Formula  Method  Conventional cell volume [Å³]  Number of formula units Z
half-Heusler YbPdBi  r²SCAN+SOC  299.8  4